DFT results

Calculations on KVNiAs2 [I-4m2] with r2SCAN yield a 4s orbital population per As atom (occupied states) of 1.7, an As 4s-band center vs. VBM (occupied states) of -11.06 eV, a 4p orbital population per As atom (occupied states) of 4.0 and an As 4p-band center vs. VBM (occupied states) of -3.07 eV.
Calculations on AgBiOSe [Pca2_1] with r2SCAN yield a 2p orbital population per O atom (occupied states) of 4.9, an O 2p-band center vs. VBM (occupied states) of -3.90 eV, a 4p orbital population per Se atom (occupied states) of 4.8 and a Se 4p-band center vs. VBM (occupied states) of -2.17 eV.
With r²SCAN+rVV10, we obtain for La7CoBr12 [R-3] a 4p orbital population per Br atom (occupied states) of 5.3 and a Br 4p-band center vs. VBM (occupied states) of -4.98 eV.
Calculations on Sr6Zn5In [Cmmm] with r2SCAN yield a 3d orbital population per Zn atom (occupied states) of 10, a band center ε_3d − E_F of occupied Zn states of -7.19 eV, a 5s orbital population per In atom (occupied states) of 1.7, a band center ε_5s − E_F of occupied In states of -5.08 eV, a 5p orbital population per In atom (occupied states) of 3.4 and a band center ε_5p − E_F of occupied In states of -1.01 eV.
With r2SCAN, we obtain for Nd2AlGe6 [C2/m] a 5d orbital population per Nd atom (occupied states) of 2.3, a band center ε_5d − E_F of occupied Nd states of -2.88 eV, a 3p orbital population per Al atom (occupied states) of 1.9, a band center ε_3p − E_F of occupied Al states of -5.05 eV, a 4s orbital population per Ge atom (occupied states) of 1.3 and a band center ε_4s − E_F of occupied Ge states of -8.94 eV.
With r2SCAN, we obtain for MgZrRhCu [F-43m] a 4d orbital population per Zr atom (occupied states) of 3.2, a band center ε_4d − E_F of occupied Zr states of -2.49 eV, a 4d orbital population per Rh atom (occupied states) of 8.5, a band center ε_4d − E_F of occupied Rh states of -2.68 eV, a 3d orbital population per Cu atom (occupied states) of 9.7 and a band center ε_3d − E_F of occupied Cu states of -3.40 eV.
Calculations on C4H7CdN3O6S [P-1] with r²SCAN+rVV10 yield a 2p orbital population per N atom (occupied states) of 3.5, a N 2p-band center vs. VBM (occupied states) of -6.03 eV, a 1s orbital population per H atom (occupied states) of 0.4, a H 1s-band center vs. VBM (occupied states) of -7.91 eV, a 3p orbital population per S atom (occupied states) of 4.5 and a S 3p-band center vs. VBM (occupied states) of -1.57 eV.
Calculations on C6H13N15O5 [P-1] with r²SCAN+rVV10 yield a 2p orbital population per N atom (occupied states) of 3.4 and a N 2p-band center vs. VBM (occupied states) of -4.89 eV.
With r2SCAN, we obtain for Sc3TeS [P2_1/m] a 3d orbital population per Sc atom (occupied states) of 2.1, a band center ε_3d − E_F of occupied Sc states of -1.99 eV, a 5s orbital population per Te atom (occupied states) of 1.7, a band center ε_5s − E_F of occupied Te states of -12.77 eV, a 5p orbital population per Te atom (occupied states) of 4.6 and a band center ε_5p − E_F of occupied Te states of -4.46 eV.
With r2SCAN, we obtain for Ta3V8Pt [R3m] a 5d orbital population per Ta atom (occupied states) of 4.0, a band center ε_5d − E_F of occupied Ta states of -1.90 eV, a 3d orbital population per V atom (occupied states) of 4.0, a band center ε_3d − E_F of occupied V states of -1.60 eV, a 5d orbital population per Pt atom (occupied states) of 8.8 and a band center ε_5d − E_F of occupied Pt states of -4.14 eV.
Calculations on La6Mg23Te [Fm-3m] with r2SCAN yield a 5d orbital population per La atom (occupied states) of 3.0, a band center ε_5d − E_F of occupied La states of -1.36 eV, a 4f orbital population per La atom (occupied states) of 0.1, a band center ε_4f − E_F of occupied La states of -1.02 eV, a 5s orbital population per Te atom (occupied states) of 1.6 and a band center ε_5s − E_F of occupied Te states of -11.79 eV.
Calculations on LaSnSe [P4/nmm] with r²SCAN+rVV10 yield a 5d orbital population per La atom (occupied states) of 1.9, a 4f orbital population per La atom (occupied states) of 0.2, a band center ε_4f − E_F of occupied La states of -1.84 eV, a 5s orbital population per Sn atom (occupied states) of 1.4, a band center ε_5s − E_F of occupied Sn states of -6.92 eV and a 5p orbital population per Sn atom (occupied states) of 2.6.